Computed values

With SevenNet-0 (machine-learned potential), we obtain for TaW₃ in P2/m a conventional cell volume (4 atoms) of 66.53 Å³. Calculations on BiSbPo in P3m1 with r2SCAN+rVV10 yield a conventional cell volume of 311.7 Å³ and a number of formula units Z of 3. Calculations on YBCO-124 (Ba2YCu4O8) with LAK yield a conventional cell volume of 419.7 Å³, a number of atoms in the cell of 30 and a volume per atom of 13.99 Å³. Calculations on Ti₃GeO₈ in C222 with HSE06 yield a conventional cell volume of 266.4 Å³ and a number of atoms in the cell of 24. With LDA, we obtain for Hf₃SnN in Cmcm a conventional cell volume of 336.6 Å³, a number of atoms in the cell of 20 and a volume per atom of 16.83 Å³. With HSE06, we obtain for BaSe2S in P-421m a conventional cell volume of 224.2 Å³ and a number of formula units Z of 2. With r²SCAN, we obtain for Ti₄In₂BC in P3̄m1 a conventional cell volume (8 atoms) of 124.6 Å³ and a volume per atom of 15.58 Å³. With PBE, we obtain for C₃Si in P6₃mc a conventional cell volume (8 atoms) of 65.56 Å³. Calculations on LiInPCl in P6̄m2 with SevenNet-0 (machine-learned potential) yield a conventional cell volume of 110.7 Å³ and a number of formula units Z of 1. Calculations on SrZn in P6₃/mmc with r²SCAN yield a conventional cell volume of 126.1 Å³, a number of formula units Z of 2 and a volume per atom of 31.52 Å³. With PBEsol, we obtain for Mg₃Hf₂ZrIr₃In₃ in Imm2 a conventional cell volume of 419.8 Å³ and a number of atoms in the cell of 24. Calculations on NaRbSn₂I₆ in P4/mmm with PBE+D3(BJ) yield a conventional cell volume of 492.0 Å³, a number of formula units Z of 1 and a volume per atom of 49.20 Å³.